Simulation summary

When Bi3InO6 (Cmc21) is calculated with r²SCAN+rVV10, the magnetic moment per atom is 0.00 μB per atom.
We ran r2SCAN on Y$_2$AgCuO$_4$ (P$\bar{6}$m2) and found that its magnetic moment per atom is 0.00 μB per atom.
When D03 Fe$_3$Ga (at 4 GPa) is calculated with PBEsol, the magnetic moment per atom is 1.47 μB per atom.
We ran r²SCAN+U on Al$_3$CrO$_6$ (R32) and found that its magnetic moment per atom is 0.00 μB per atom.
When SrMnGe (P4/nmm) is calculated with r2SCAN, the magnetic moment per atom is 0.00 μB per atom.
We ran PBEsol on MgMn$_2$Zn$_4$O$_7$ (R3m) (remark: not the ground state) and found that its magnetic moment per atom is 0.70 μB per atom.
When Ta$_3$MoMn$_8$ (P3m1) is calculated with r2SCAN, the magnetic moment per atom is 0.00 μB per atom.
We ran r²SCANh on Li$_2$MnGaN$_4$ (I$\bar{4}$) and found that its magnetic moment per atom is 0.00 μB per atom.